With r²SCAN, we obtain for orthorhombic BeCrLuO4 (Pnma) a unit cell volume of 295.1 Å³ and a number of formula units Z of 4.
With rVV10, we obtain for rhombohedral Te6TiZr2 (R-3) a unit cell volume (hexagonal axes, Z = 3) of 817.8 Å³ and a volume per atom of 30.29 Å³.
With r²SCAN, we obtain for Mn4GeSb3 (P63/mmc) a unit cell volume of 327.4 Å³ and a number of formula units Z of 2.
With PET-OMAD-S (machine-learned potential), we obtain for 10H-ZnS (P63mc) a unit cell volume of 384.5 Å³, a number of atoms in the cell of 20 and a volume per atom of 19.22 Å³.